Calculated properties

1. Ca4Al2Si2O11 [C2]: r²SCAN+rVV10 unit cell volume 405.5 Å³, number of formula units Z 2, volume per atom 10.67 Å³
2. CdHg3STe3 [No. 38]: DFT (PBEsol) unit cell volume 511.2 Å³, number of formula units Z 2
3. MgYCu2 [No. 225]: TM unit cell volume 283.6 Å³, number of atoms in the cell 16
4. CsMgScSe3 [Cmcm]: r²SCAN+rVV10 unit cell volume (Z = 4) 691.7 Å³, volume per atom 28.82 Å³
5. AuAlSe2 [No. 122]: PET-MAD-S 1.6 (machine-learned potential) unit cell volume (16 atoms) 385.6 Å³, volume per atom 24.10 Å³
6. cubic germanium telluride: rev-vdW-DF2 unit cell volume 214.7 Å³, number of formula units Z 4
7. Fr3Ir2O6 [No. 148]: r2SCAN meta-GGA unit cell volume (hexagonal axes) 1380 Å³, number of atoms in the cell 66
8. ZnIn2Se4 [I-4]: rev-vdW-DF2 unit cell volume 385.9 Å³, number of formula units Z 2
9. CeRuPb [No. 129]: r2SCAN meta-GGA unit cell volume 146.0 Å³, number of atoms in the cell 6
10. ruthenium diselenide [No. 136]: MACE-MPA-0 (machine-learned potential) unit cell volume 123.7 Å³, number of formula units Z 2
11. Ba2Sc3GaO8 [P3]: MACE-MPA-0+D3(BJ) (machine-learned potential) unit cell volume (Z = 1) 251.3 Å³
12. BaSr3In4As4 [No. 107]: r2SCAN meta-GGA unit cell volume 764.0 Å³, number of formula units Z 2